Simulation summary

[r²SCAN] Ta3AlS6 [P6_3/mcm, no. 193]: interband absorption edge = 1.25 eV, fraction of incident sunlight absorbed by an opaque specimen = 62 %, visible transmittance T_vis at a film thickness of 10 nm = 36 %, hyperbolic bandwidth = 0.00 eV, avg. Im ε_inter for λ from 800 to 2500 nm = 1.0